At the an independent-particle absorption spectrum (r²SCAN, shifted to HSE06's gap) level, HgZn2S3 (space group Cc) shows a calculated energy of the absorption threshold above the fundamental gap of 0.03 eV.
According to r2SCAN meta-GGA, Sr3Ca2Au (space group Immm) has an interband contribution to ε2 at 0.5 eV of 87, an interband contribution to ε2 at 0.75 eV of 37, an interband contribution to ε2 at 1 eV of 18, an interband contribution to ε2 at 1.25 eV of 16, an interband contribution to ε2 at 1.5 eV of 10 and an interband contribution to ε2 at 2 eV of 4.3.